Calculated properties

* LaMgNi2Zn2 [P-3m1, No. 164]: DFT (r2SCAN) E_hull 48 meV atom⁻¹, energy of cohesion 3.26 eV atom⁻¹, D(EF) 0.41 per eV per atom, γ_bare 5.82 mJ/(mol K²), calculated density 6.46 g/cm^3
* RhTe5 [Cmmm, No. 65]: r²SCAN+rVV10 E_hull 135 meV atom⁻¹, energy of cohesion 3.17 eV atom⁻¹, D(EF) 0.37 per eV per atom, γ_bare 5.22 mJ/(mol K²), calculated density 7.08 g/cm^3, formation energy per atom including spin-orbit coupling -0.109 eV atom⁻¹